Simulation summary

With r2SCAN+rVV10, we obtain for Bi4 S3 Te3 in #160 a constant-volume heat capacity (Cv, 50 K) of 125 J/(mol K), a constant-volume heat capacity (Cv, 100 K) of 197 J/(mol K), a constant-volume heat capacity (Cv, 200 K) of 234 J/(mol K), a constant-volume heat capacity (Cv, 298 K) of 242 J/(mol K), a constant-volume heat capacity (Cv, 600 K) of 248 J/(mol K) and a constant-volume heat capacity (Cv, 1000 K) of 249 J/(mol K).

With r2SCAN, we obtain for Co1 Fe2 Mn6 in #11 a ΔE<sub>hull</sub> of 132 meV per atom, an E<sub>coh</sub> per atom of 3.66 eV atom⁻¹, a DOS at the Fermi level of 0.50 per eV per atom, a band value of the electronic specific heat coefficient of 10.62 mJ/(mol K²) and a theoretical density of 7.09 g cm⁻³.

Calculations on Ca4 Sn1 Te5 in #139 with r2SCAN+rVV10 yield a constant-volume heat capacity (Cv, 50 K) of 118 J/(mol K), a constant-volume heat capacity (Cv, 100 K) of 196 J/(mol K), a constant-volume heat capacity (Cv, 200 K) of 233 J/(mol K), a constant-volume heat capacity (Cv, 298 K) of 242 J/(mol K), a constant-volume heat capacity (Cv, 600 K) of 248 J/(mol K) and a constant-volume heat capacity (Cv, 1000 K) of 249 J/(mol K).

Calculations on Ba1 Mn1 Sb1 Se4 in #58 with PET-OMat, harmonic, on a structure that the potential relaxed and DFT didn't yield a MLIP ratio of the top to the bottom of the first phonon gap (1 if gapless) of 1.19, a zero-point energy from a machine-learned potential of 20.9 meV per atom and a vibrational contribution to the entropy at T = 298 K (ML potential) of 317.1 J/(mol K).

Calculations on Al1 La1 Mg1 Pd2 in #129 with r2SCAN, harmonic yield an upper edge divided by lower edge of the lowest-frequency gap in the r2SCAN phonon spectrum (set to 1 without a gap) of 1.15, a r2SCAN zero-point vibrational energy of 28.5 meV per atom and a vibrational entropy S<sub>vib</sub> at 298 K (r2SCAN) of 188.0 J/(mol K).

Calculations on CaAm2(BO3)2 in C2/m with r2SCAN yield a ΔE<sub>hull</sub> of 39 meV per atom, an E<sub>coh</sub> per atom of 6.21 eV atom⁻¹, a DOS at the Fermi level of 0.03 per eV per atom, a band value of the electronic specific heat coefficient of 0.8 mJ/(mol K²), a theoretical density of 7.73 g cm⁻³ and a formation enthalpy with spin-orbit coupling of -2.893 eV atom⁻¹.

Calculations on In2 Mg3 Pd3 in #71 with r2SCAN yield a ΔE<sub>hull</sub> of 42 meV per atom, an E<sub>coh</sub> per atom of 3.33 eV atom⁻¹, a DOS at the Fermi level of 0.32 per eV per atom, a band value of the electronic specific heat coefficient of 6.00 mJ/(mol K²) and a theoretical density of 6.94 g cm⁻³.

Calculations on Au1 C4 Ti6 in #63 with r2SCAN yield a ΔE<sub>hull</sub> of 22 meV per atom, an E<sub>coh</sub> per atom of 6.50 eV atom⁻¹, a DOS at the Fermi level of 0.36 per eV per atom, a band value of the electronic specific heat coefficient of 9.3 mJ/(mol K²), a theoretical density of 6.60 g cm⁻³ and a formation enthalpy with spin-orbit coupling of -0.879 eV atom⁻¹.

Calculations on a (001) slab of In2 Pd1 Zr1 in #63 (6.9 Å thin film) with PBEsol+DMFT yield a Sommerfeld parameter γ of 8.916 mJ/(mol K²).

Calculations on Rh1 Ru1 in #59 (in the unit cell of RuPt) with PBEsol+DMFT yield a Sommerfeld parameter γ of 6.832 mJ/(mol K²).

With PBEsol+DMFT, we obtain for SrCrFeP2 in I-4m2 a Sommerfeld parameter γ of 53.30 mJ/(mol K²).

With r2SCAN, we obtain for Co6Sn5B2 in P-62m a ΔE<sub>hull</sub> of 89 meV per atom, an E<sub>coh</sub> per atom of 4.39 eV atom⁻¹, a DOS at the Fermi level of 0.31 per eV per atom, a band value of the electronic specific heat coefficient of 9.4 mJ/(mol K²), a theoretical density of 8.92 g cm⁻³ and a formation enthalpy with spin-orbit coupling of 0.002 eV atom⁻¹.

With PBEsol+DMFT, we obtain for a (100) slab of Ca1 Co1 Ru1 Si2 in #119 (8.0 Å thin film) (remark: doubtful: the k-mesh, or the interpolation on it, may be too coarse) a Sommerfeld parameter γ of 8.215 mJ/(mol K²).

With PBEsol+DMFT, we obtain for Co2 Ni1 W1 in #123 (in the unit cell of TiCo<sub>2</sub>Ni) a Sommerfeld parameter γ of 4.400 mJ/(mol K²).

Calculations on MnP-type molybdenum monoarsenide (MoAs) in #62 with r2SCAN, quasi-harmonic to first order, at constant pressure, with the electrons' part, if any yield a C<sub>P</sub> (r²SCAN, T = 300 K) of 47.8 J/(mol K).

With r2SCAN, we obtain for Ag1 Au2 in #139 a ΔE<sub>hull</sub> of 10 meV per atom, an E<sub>coh</sub> per atom of 3.29 eV atom⁻¹, a DOS at the Fermi level of 0.26 per eV per atom, a band value of the electronic specific heat coefficient of 1.83 mJ/(mol K²), a theoretical density of 15.95 g cm⁻³ and a formation enthalpy with spin-orbit coupling of -0.053 eV atom⁻¹.